DFT results

compound  symmetry  functional  magnetic ordering (Curie) temperature [K]  T$_{MFA}$ [K]  Weiss temperature θ$_W$ [K]  bandwidth of the spin-wave dispersion [meV]  magnon stiffness constant D [meV Å²]  exchange stiffness [pJ/m]
BaMnO$_8$V$_2$  P-3  r2SCAN+U  11  21  21  5.4  5.7  0.04